Calculated properties

| Formula | Space group | Theory | Remark | Result |
|---|---|---|---|---|
| ScPd2Ga | P4/mmm, #123 | r2SCAN | - | unit-cell volume (4 atoms) 64.67 Å³ |
| TiTc3O12 | R3m, #160 | r2SCAN | - | unit cell volume (hexagonal axes, 48 atoms) 649.9 Å³ |
| Sb8Te9 | R-3m, #166 | r2SCAN+rVV10 | - | conventional cell volume (hexagonal axes) 1660 Å³; number of formula units Z 3 |
| Y2IrCuC | P4/mmm, #123 | r2SCAN | - | unit cell volume 93.80 Å³; number of atoms in the cell 5 |
| hexagonal perovskite Ba5Ta4O15 | - | r2SCAN | - | cell volume (24 atoms) 345.1 Å³; volume per atom 14.38 Å³ |
| Ba2ZrSnO6 | P4/mmm | PBEsol | - | unit cell volume (Z = 1) 143.3 Å³ |
| MoPtSe4 | P-6m2, #187 | rev-vdW-DF2 | - | volume of the conventional unit cell 125.6 Å³; number of atoms in the cell 6 |
| BaSc2O4 | Cmcm, #63 | r2SCAN | - | volume of the unit cell 377.7 Å³; number of formula units Z 4 |
| CSi3 | P-4m2, #115 | GFN1-xTB (tight binding) | - | cell volume 64.14 Å³; number of formula units Z 1 |
| Ag2MgSnO4 | C2/m, #12 | r2SCAN | - | unit cell volume 213.8 Å³; number of formula units Z 2 |
| Ta5WCo4 | P4/mmm, #123 | HSE06 | doubtful: a missing or small moment may come from starting with too little spin, or none | unit cell volume 145.0 Å³; number of atoms in the cell 10; volume per atom 14.50 Å³ |
| MgCrBr6 | R-3, #148 | PBEsol | - | unit cell volume (hexagonal axes) 595.5 Å³; number of formula units Z 3 |
| GeSeO | P3_1, #144 | HSE06 | - | cell volume (Z = 3) 191.7 Å³ |
| CaTi2N3 | P-3m1, #164 | PBEsol | - | volume of the conventional unit cell (6 atoms) 63.18 Å³; volume per atom 10.53 Å³ |
| Cu6SnWSe8 | F-43m, #216 | r2SCAN | - | cell volume (Z = 4) 1441 Å³ |
| ScMnRuSi2 | I-4m2 | SCAN+rVV10 | - | unit cell volume (10 atoms) 150.7 Å³; volume per atom 15.07 Å³ |